1. Ge4SSeTe2 (R3m, No. 160), point defect V(Te)[0] (site 1 of 2), 32-atom supercell, referenced to the pure elements: r2SCAN meta-GGA (remark: doubtful) formation energy 1.87 eV
2. RuBiO$_{4}$ (C2/c): r2SCAN meta-GGA avg. on-site spring constant k of Bi 191 N/m, avg. on-site spring constant k of Ru 464 N/m, avg. on-site spring constant k of O 193 N/m
3. PuMgNa$_{2}$Te$_{4}$ (P2/m): r2SCAN+rVV10 average volume per atom 30.2 Å³ per atom
4. Cu$_{2}$NiLa$_{2}$ (C2/m): r2SCAN meta-GGA V$_{zz}$ at the Ni nucleus -5.73 ×10²¹ V/m², EFG asymmetry parameter η at the Ni site 0.88, magnitude of the Ni quadrupole coupling constant 22.5 MHz, highest Ni NQR frequency 12.6 MHz
5. Ir$_{2}$Ca (P6$_{3}$/mmc): r2SCAN meta-GGA interband part of Im ε(ω) at a photon energy of 0.5 eV 33, interband part of Im ε(ω) at a photon energy of 0.75 eV 34, interband part of Im ε(ω) at a photon energy of 1 eV 41, interband part of Im ε(ω) at a photon energy of 1.25 eV 45, interband part of Im ε(ω) at a photon energy of 1.5 eV 39, interband part of Im ε(ω) at a photon energy of 2 eV 27
6. AgScSrTe$_{3}$ (C2/m): optPBE-vdW average volume per atom 30.7 Å³ per atom
7. chromic sulphate (Cr$_{2}$(SO$_{4}$)$_{3}$) (R-3): r2SCAN+U dν/dP of the highest-wavenumber mode 4.3 cm-1/GPa, mode Grüneisen parameter of the highest-frequency phonon 0.22, minimum mode Grüneisen parameter for frequencies at or above 50 cm-1 -0.6, bulk modulus of elasticity 64 GPa
8. trizinc tellurate (Zn$_{3}$TeO$_{6}$) (R-3): r2SCAN+rVV10 net magnetic moment μ 0.00 Bohr magnetons per atom
9. hafnium diphosphate (HfP$_{2}$O$_{7}$) (P2$_{1}$/c): HSE06 hybrid DFT computed band gap 7.31 eV
10. PNO2F6 (C2/m), at 2 GPa: HISS computed smallest valence-to-conduction band gap at the same k-point 7.105 eV
11. pseudo-hollandite Cr$_{5}$TlSe$_{8}$: r2SCAN meta-GGA Curie temperature 150 K, magnetic transition temperature from mean-field theory (MFT) 259 K, T$_{CW}$ 240 K, magnon bandwidth 71 meV
12. Zn$_{4}$Mg$_{6}$Ba (P-6m2), (10-10) face: RPBE (remark: on the Ba side of (10−10), C next to Ba, H to Ba, Mg and Zn) RPBE energy of CH$_{4}$ fragments coadsorbed on neighboring sites 0.68 eV
13. RbFeBP2O8(OH) (P21/c): r2SCAN+U shifted to the HSE06 gap threshold energy for direct absorption of 1 per micrometer 4.23 eV, computed absorption onset relative to the band gap 0.04 eV, threshold energy for direct absorption of 10 per micrometer 4.40 eV, 589 nm absorption coefficient due to k-conserving transitions 0.00 per μm, η$_{max}$ of an ideal 0.5 μm thick solar cell (direct transitions only) 0.0 %
14. PdRhZrMg (F-43m): r2SCAN meta-GGA σ$_{abs}$/V for a small spherical nanoparticle in water at λ = 400–700 nm 17 μm²/μm³, σ$_{abs}$/V for a small spherical nanoparticle in water at λ = 700–1350 nm 8.6 μm²/μm³
15. Bi$_{3}$Pd$_{7}$ (C2/m): r2SCAN meta-GGA ρ × λ (worst axis) 19.8 ×10⁻¹⁶ Ω m²
16. Sr$_{5}$P$_{4}$ (Cmce), calculated at 600 K: r2SCAN+rVV10 phononic part of the thermal conductivity for heat flow along the crystallographic a axis 1.2 W/(m·K), lattice thermal conductivity along the b axis 1.1 W/(m·K), κ$_{lat}$ (c axis) 1.3 W/(m·K)
17. Ga$_{3}$Ta$_{4}$Zr$_{2}$C$_{3}$ (C2/c): r2SCAN meta-GGA computed band gap 0.00 eV
18. AlHg$_{2}$RbTe$_{4}$ (I222): PET-OMAD-S+D3(BJ) (machine-learned potential) (remark: doubtful: it relaxed to a cell whose proportions differ from the given one's by over 8%) formation energy from the elements -0.35 eV/atom
19. NiCs$_{2}$As$_{2}$ (Cmcm): r2SCAN meta-GGA density 4.34 g/cm³, formation energy with respect to competing phases 239 meV/atom, cohesive energy E$_{c}$ 2.65 eV/atom, total density of states (TDOS) at E$_{F}$ 0.41 per eV per atom
20. Ir$_{2}$VTi$_{3}$ (Pmmm): r2SCAN meta-GGA V$_{zz}$ at the V nucleus 4.45 ×10²¹ V/m², EFG asymmetry parameter η at the V site 0.55, magnitude of the V quadrupole coupling constant 5.59 MHz, highest V NQR frequency 1.16 MHz
21. Sr$_{3}$Se$_{2}$S (P-3m1), n-type carriers: HSE06 + SOC thermopower at 600 K for a doping level of 1e+18 cm⁻³ -579 μV K⁻¹, thermopower at 600 K for a doping level of 1e+19 cm⁻³ -382 μV K⁻¹, thermopower at 600 K for a doping level of 1e+20 cm⁻³ -193 μV K⁻¹, thermopower at 600 K for a doping level of 1e+21 cm⁻³ -58 μV K⁻¹
22. RuPS (P2$_{1}$/c), Br$_\text{S}$: r2SCAN with HSE06 band edges trap level E$_{t}$ − E$_{v}$ (0/+) 0.84 eV, trap depth E$_{c}$ − E$_{t}$ (0/+) 0.40 eV, trap level E$_{t}$ − E$_{v}$ (-/0) 1.11 eV, trap depth E$_{c}$ − E$_{t}$ (-/0) 0.13 eV
23. PdVTi$_{2}$ (P4$_{2}$/mmc): HSE06 hybrid DFT lowest optical-branch frequency at the BZ center (negative for an imaginary mode) 143.1 1/cm
24. Zn$_{2}$Rh$_{7}$Sr$_{3}$ (R-3m): r2SCAN meta-GGA V$_{zz}$ at the Zn nucleus -8.07 ×10²¹ V/m², EFG asymmetry parameter η at the Zn site 0.00, magnitude of the Zn quadrupole coupling constant 23.8 MHz, highest Zn NQR frequency 7.14 MHz